First-principles data

HfBaS3 (space group C2/m) by DFT-HSE06 => computed band gap 1.1 eV
Sn2Zn2Ca2Ba (space group R-3m) by DFT-r2SCAN => computed band gap 0.0 eV
SnCs2H6 (space group Fm-3m) by DD-r2SCANH => computed band gap 4.1 eV
BaGaAlS4 (space group P4/nbm) by BLYP => computed band gap 2.5 eV
EuAsO2I (space group P21/m) by DFT-HSE06 => computed band gap 2.3 eV
Fe16Mn4Zr3Y (space group P-43m) by DFT-r2SCAN => computed band gap 0.0 eV
Pb5In7 (space group Pmm2), +2.25% biaxial strain in (001), no Poisson relaxation by DFT-r2SCAN => computed band gap 0.0 eV
CaSnZn2O4 (space group Pmm2) by WC => computed band gap 1.4 eV